Computed values

- In3Al2SbSe6 in C2/m: HSE06 (remark: doubtful: the gap is so narrow that the bands may be inverted) hole mass (harmonic mean over directions) 0.301 m_e
- Au1 Cd1 Cu1 Si1 Te4 in I-4, temperature: 300: r²SCAN+rVV10 lattice thermal conductivity along c at 300 K by the Boltzmann equation in r2SCAN 0.64 W/(m K)
- Mo1 O12 Y6 in R-3, titanium atom occupying an yttrium lattice site (Ti_Y), site fraction 1/12: r²SCAN substitution energy 1.35 eV
- D022 VPt3, +2% equibiaxial strain in (100): HSE06 lowest optical phonon at the zone centre (negative if imaginary) 68.61 cm⁻¹
- Sc3Co2Ni in P4/mmm: r²SCAN volume 15.6 Å³ per atom
- B4 magnesium selenide, selenium hopping between interstitial positions, path: the easiest: r²SCAN+rVV10 on a learned potential's paths migration barrier 0.48 eV
- Ca2ScHfAs4 in P2/m: r²SCAN elastic constant (C44) 54.8 GPa, elastic constant (C55) 53.6 GPa, elastic constant (C66) 42.2 GPa, elastic constant (C15) -20.5 GPa, elastic constant (C25) 21.1 GPa, elastic constant (C35) -0.6 GPa
- In6 O12 Re1 in R-3: r²SCAN field gradient Vzz (In) -15.4 ×10²¹ V/m², field gradient's asymmetry (In) 0.55, quadrupole coupling size (In) 288 MHz, highest NQR line (In) 46.8 MHz, field gradient Vzz (Re) -23.5 ×10²¹ V/m², field gradient's asymmetry (Re) 0.00
- Sn1 Ti3 in P6_3/mmc, keeping the Hf3Sn lattice: LDA density of states within about 0.2 eV of the Fermi level 1.474 states/eV per atom
- Br2 Cs2 I2 Zn1 in Ama2: r²SCAN+rVV10 field gradient Vzz (Zn) -0.54 ×10²¹ V/m², field gradient's asymmetry (Zn) 0.15, quadrupole coupling size (Zn) 1.61 MHz, highest NQR line (Zn) 0.480 MHz, field gradient Vzz (I) 32.2 ×10²¹ V/m², field gradient's asymmetry (I) 0.07
- Fr3 O8 V3 in P-3m1: HSE06 sizes of the largest moments within atomic spheres (V) 1.54 μB
- S4 Sb1 Zr1 in C2/m: r²SCAN+rVV10 unscreened plasma energy of free electrons 2.90 eV, least unscreened plasma energy over polarisations 1.06 eV, lowest plasmon 1.13 eV, interband onset 1.23 eV, width of clear window above plasmon 0.10 eV, sunlight absorbed by an opaque piece 69 %